First-principles data

According to r²SCAN+rVV10, squaric acid (C₄H₂O₄) has a formation energy of -0.64 eV/atom.

According to DFT (PBEsol), ZnY2SnN4 (I-42m) has a formation energy of -0.73 eV/atom.